First-principles data

[r²SCAN] Ge2 La2 Si1 Sr1 (space group Cmcm, #63), (010) surface plane (remark: on (010), with the saddle 0.70 eV below the gas): N2 dissociation barrier starting from the gas-phase molecule at the r2SCAN level = 0.00 eV